Simulation summary

Within DFT-PBE, Sn2SSe [R-3m] is found to have a unit cell volume (hexagonal axes) of 315.7 Å³, a number of formula units Z of 3 and a volume per atom of 26.31 Å³.
Within DFT (r2SCAN), Na5C3N6 [#229] is found to have a unit cell volume (28 atoms) of 367.4 Å³.
the Sc-Ni-Pt-Pd compound Sc4NiPt2Pd [#166] was studied in PET-OMat-S (machine-learned potential), where its volume of the conventional unit cell (hexagonal axes, 24 atoms) equals 421.1 Å³.
Within DFT (r2SCAN), the Ta-Mo-Fe compound Ta6Mo3Fe [#11] is found to have a unit cell volume (20 atoms) of 329.8 Å³ and a volume per atom of 16.49 Å³.
Within r2SCAN+rVV10, the Ac-Au-Sn compound AcAuSn [#216] is found to have a cell volume of 362.6 Å³ and a number of atoms in the cell of 12.
Within PET-MAD-S 1.6 (machine-learned potential), Ge5Si3C6 [#8] is found to have a volume of the unit cell of 355.9 Å³ and a number of formula units Z of 2.
Gd4BC2Br3 [#11] was studied in DFT (r2SCAN), where its unit cell volume (20 atoms) equals 428.4 Å³ and its volume per atom equals 21.42 Å³.
the magnesium zinc oxide MgZnO2 [#156] was studied in PET-OMAD-S (machine-learned potential), where its unit cell volume equals 47.43 Å³ and its number of formula units Z equals 1.
Zn2Ca2AsPH2 [#8] was studied in PET-OMat-S (machine-learned potential), where its unit cell volume (32 atoms) equals 561.7 Å³.
LiCs2SbBr6 [#225] was studied in SCAN, where its unit cell volume (40 atoms) equals 1357 Å³ and its volume per atom equals 33.92 Å³.
Within Stillinger-Weber (force field), CdZn3SeTe2S [Pm] is found to have a cell volume (8 atoms) of 208.1 Å³.
the titanium silicide Ti5Si3 [#193] was studied in DFT (r2SCAN), where its cell volume V equals 245.4 Å³, its number of atoms in the cell equals 16 and its volume per atom equals 15.34 Å³.
the Ti-Co-Ru-Al compound Ti3Co3RuAl [#20] was studied in CHGNet 0.3.0 (machine-learned potential), where its unit-cell volume equals 425.8 Å³, its number of formula units Z equals 4 and its volume per atom equals 13.31 Å³.
the scandium gold germanide ScAuGe [#186] was studied in DFT (LDA), where its unit cell volume equals 106.1 Å³, its number of formula units Z equals 2 and its volume per atom equals 17.68 Å³.
Within rVV10, C12H12CrO6 [#146] is found to have a volume of the unit cell (hexagonal axes, Z = 3) of 896.7 Å³.
the strontium yttrium selenide SrY2Se4 [#10] was studied in r2SCAN+rVV10, where its conventional cell volume (7 atoms) equals 209.2 Å³.
Ge2SeTe [#166] was studied in SevenNet-l3i5 (machine-learned potential), where its conventional cell volume (hexagonal axes) equals 299.3 Å³ and its number of formula units Z equals 3.
the Ca-Cu-In compound CaCu2In [#225] was studied in r2SCAN-L, where its cell volume V (Z = 4) equals 296.4 Å³ and its volume per atom equals 18.52 Å³.
Zn3AuPt2TiHf2 [#63] was studied in DFT-PBEsol, where its unit cell volume (Z = 4) equals 593.6 Å³ and its volume per atom equals 16.49 Å³.
Within r2SCAN+rVV10, SeF [P1] is found to have a volume of the conventional unit cell (Z = 4) of 162.2 Å³ and a volume per atom of 20.27 Å³.
Within r2SCANh, marcasite-type OsP2 is found to have a unit-cell volume of 87.84 Å³, a number of formula units Z of 2 and a volume per atom of 14.64 Å³.
the Sr-Ir-Pd-Sn compound SrIrPdSn2 [#129] was studied in DFT (r2SCAN), where its unit-cell volume (Z = 2) equals 225.7 Å³.
the yttrium thallium selenide YTlSe3 [#160] was studied in rev-vdW-DF2, where its cell volume (hexagonal axes) equals 438.2 Å³ and its number of formula units Z equals 3.
the Rh-Zn-Al compound Rh2ZnAl [#225] was studied in DFT (r2SCAN), where its unit-cell volume equals 211.4 Å³, its number of formula units Z equals 4 and its volume per atom equals 13.21 Å³.